When Ca$_3$SiP$_4$ (No. 62) is calculated with DFT-r2SCAN, the electron effective mass along a is 0.62 m_e, the electron effective mass along b is 1.1 m_e and the electron effective mass m$_e$* along the c direction is 2.2 m_e.

We ran r²SCAN+rVV10 with HSE06 band edges on Fm-3m Au(100) on Immm Na2PtO2(011), fit 4 (remark: this method failed a lab check: a barrier's change between two metals on one substrate) and found that its Schottky barrier height for electrons is 2.37 eV and its Schottky barrier height for holes is 0.814 eV.